Computed values

orthorhombic KAuO₂ (#71) by r2SCAN+rVV10 → cell volume V 289.1 Å³, number of atoms in the cell 16
orthorhombic CuHgInTe₃ (#20) by DFT (r2SCAN) → cell volume V 767.0 Å³, number of atoms in the cell 24
orthorhombic ordered Al₂Hf₀.₅Ti₀.₅O₅ (#38) by r2SCAN+D3(BJ)-ATM → cell volume V (32 atoms) 336.9 Å³
orthorhombic ordered In₀.₈Al₀.₂P₀.₆Sb₀.₄ (#44) by PET-MAD-S 1.6 (machine-learned potential) → cell volume V 560.2 Å³, number of atoms in the cell 20, volume per atom 28.01 Å³